Computed values

## FrNiNbO2F4 [C2]
r²SCAN+U results
energy above hull: 0.0 meV/atom
density: 5.48 g/cm³
formation energy with spin-orbit coupling: -2.874 eV/atom